Calculated properties

[HSE06+SOC] 2H-MoSe2, p-type conduction: highest power factor over relaxation time (600 K) = 21 ×10¹⁰ W/(m K² s), highest power factor over relaxation time (900 K) = 40 ×10¹⁰ W/(m K² s)
[r2SCAN with HSE06 band edges] ordered CuAlTe0.5Se1.5 [C2, No. 5], point defect Co_Cu, Δμ at the growth limit of lowest defect ΔH_f (remark: further charges may be stable): formation energy with Fermi level at valence band top (charge +1) = -0.30 eV, formation energy with Fermi level at valence band top (charge 0) = 0.61 eV, formation energy with Fermi level at valence band top (charge -1) = 2.98 eV
[r2SCAN] AgAu5Zn [P4/mmm]: shear modulus = 17.0 GPa, Young's modulus = 48.8 GPa, Poisson ratio = 0.43, density = 15.4 g/cm³, hydrostatic bulk modulus = 123 GPa, universal anisotropy index = 1.7
[r2SCAN] Mg4Pd2Sn3 [C2/m]: bulk modulus = 69 GPa
[r2SCAN+rVV10] non-crystalline Si58N30H12 (at.%, density 2.165 g/cm³) (remark: a learned potential made the glass): Young's modulus = 107.086 GPa, mean coordination = 3.597, mean bond length = 2.031 Å, formation energy = -0.386 eV/atom, pressure = -3.884 GPa
[HSE06+SOC] BaHfOS2 [P4/mmm], holes: Seebeck coefficient at 300 K (doping 1e+18 per cm³) = 458 μV/K, Seebeck coefficient at 300 K (doping 1e+21 per cm³) = 73 μV/K
[r2SCAN+rVV10] K2Sm2PaSe6 [C2/m, No. 12]: field gradient Vzz (K) = -1.12 ×10²¹ V/m², field gradient's asymmetry (K) = 0.10, quadrupole coupling size (K) = 1.64 MHz, highest NQR line (K) = 0.821 MHz
[r2SCAN] MoFe4Ir [F-43m, No. 216]: nearest neighbours (Fe–Fe) = 2.36 Å, nearest neighbours (Fe–Ir) = 2.78 Å, nearest neighbours (Mo–Fe) = 2.78 Å
[HSE06] thortveitite-type Sc2Ge2O7: computed band gap = 6.36 eV
[HSE06+SOC] Ag3VS4 [Pmn2_1, No. 31], p-type conduction: Seebeck coefficient at 900 K (doping 1e+18 per cm³) = 657 μV/K, Seebeck coefficient at 900 K (doping 1e+19 per cm³) = 463 μV/K, Seebeck coefficient at 900 K (doping 1e+20 per cm³) = 271 μV/K, Seebeck coefficient at 900 K (doping 1e+21 per cm³) = 111 μV/K
[vdW-DF2] CsNpAgS3 [Cmcm, No. 63], biaxially strained by +3.6% in the (001) plane: magnetic moment = 0.50 μB per atom
[r2SCAN] Gd4Cu2O [I4/mmm, No. 139]: elastic constant (C11) = 114 GPa, elastic constant (C12) = 59.0 GPa, elastic constant (C13) = 52.9 GPa, elastic constant (C33) = 98.3 GPa, elastic constant (C44) = 21.1 GPa, elastic constant (C66) = 39.1 GPa
[rVV10] C18H10Cl2 [P-1, No. 2], at a pressure of 4 GPa: computed smallest direct gap = 0.913 eV
[HSE06] La2PtPd3Al4 [P-4m2, No. 115], point defect Si_Al (site 2 of 3), 1-in-16 replacement (remark: doubtful: it includes the strain energy of another functional's geometry): substitution energy = -0.11 eV
[r2SCAN+SOC] Rh2CrGe [Fm-3m, No. 225]: spin magnetisation = 0.86 T
[r2SCAN] Ga2SiO5 [Pnma, No. 62], at a pressure of 3 GPa: electron effective mass = 0.36 electron masses
[r2SCAN] V12IrSi3 [Pmmm, No. 47]: elastic constant (C44) = 98.2 GPa, elastic constant (C55) = 105 GPa, elastic constant (C66) = 96.7 GPa
[r2SCAN] Sc6Ag5Bi [Immm, No. 71]: states at the Fermi level per eV per atom of its element (Sc 3d) = 1.14, states at the Fermi level per eV per atom of its element (Ag 4d) = 0.074, states at the Fermi level per eV per atom of its element (Bi 6s) = 0.012, states at the Fermi level per eV per atom of its element (Bi 6p) = 0.16
[r2SCAN] KPa2ScP4 [R-3m, No. 166], (0001) facet: surface energy = 0.57 J/m²
[r2SCAN] Mg2Ga [P-62c]: shear modulus = 25.4 GPa, Young's modulus = 65.5 GPa, Poisson ratio = 0.29, density = 3.33 g/cm³, hydrostatic bulk modulus = 51.1 GPa, universal anisotropy index = 0.36; vs measured: density = 3.25 g/cm³ (single crystal, X-ray density)
[r2SCAN+U] CaCr2O4 [Fd-3m]: mean Bader charge (Ca) = 1.56 e, mean Bader charge (Cr) = 1.85 e, mean Bader charge (O) = -1.31 e
[r2SCAN] Sc4SbAsTe2 [P2/m]: plasma frequency = 3.40 eV, rms Fermi velocity = 4.55 ×10⁵ m/s, resistivity times mean free path = 20.3 ×10⁻¹⁶ Ω m², lowest plasma frequency = 2.89 eV, highest plasma frequency = 3.78 eV, resistivity times mean free path along best axis = 16.7 ×10⁻¹⁶ Ω m²
[r2SCAN+rVV10] SrCaZnSbP [Cmc2_1, No. 36]: hole mass (along a) = 0.11 m_e, hole mass (along c) = 0.60 m_e, hole mass (along b) = 0.62 m_e
[r2SCAN] Ca2RuO4 [Pbca, No. 61]: electron density of states mass = 7.5 m_e, effective density of conduction states at 300 K = 5.2e+20 per cm³, distance to the next conduction band of its spin = 0.00 eV, hole mass = 2.9 m_e, hole density of states mass = 10 m_e, effective density of valence states at 300 K = 8.5e+20 per cm³
[r2SCAN+rVV10] Ba2CuAs2 [C2/m, No. 12]: reflectance (450 nm) = 40 %, reflectance (550 nm) = 39 %, reflectance (633 nm) = 40 %, reflectance (650 nm) = 40 %
[r2SCAN] La2Cu4AgGe3 [P-4m2, No. 115]: electrons per atom (filled shells, La 5d) = 2.3, band centre from the Fermi level (filled shells, La 5d) = -2.57 eV, electrons per atom (filled shells, La 4f) = 0.2, band centre from the Fermi level (filled shells, La 4f) = -1.90 eV, electrons per atom (filled shells, Cu 3d) = 9.7, band centre from the Fermi level (filled shells, Cu 3d) = -3.27 eV
[HSE06+D3] Hf2TiS6 [P-3m1], -1% biaxial strain in the (0001) plane: computed smallest direct gap = 1.357 eV, energy relative to the unstrained cell = 2.639 meV/atom, mean in-plane stress, positive in tension = -1.776 GPa
[PET-OMat-S (machine-learned potential)] KTaAs2 [I-42d, No. 122], biaxially strained by +0.8% in the (001) plane: lowest optical phonon at the zone centre (negative if imaginary) = 27.10 cm⁻¹
[r2SCAN] Zr2IrZn6 [P-3m1]: interband ε2 (3 eV) = 16, interband ε2 (5 eV) = 8.8
[HSE06] Mo2Ru3Ni [P3m1], (11-20) surface, 4.1 Å film: computed band gap = 0.00 eV
[r2SCAN shifted to the HSE06 gap] CsTiON [Pca2_1, No. 29]: refractive index at 589 nm (along a) = 2.14, refractive index at 589 nm (along b) = 2.13, refractive index at 589 nm (along c) = 2.18
[r2SCAN] Co9Ni2Si26 [P-3m1, No. 164]: energy above competing phases = 28 meV/atom, cohesive energy = 5.02 eV/atom, states at Fermi level = 0.25 per eV per atom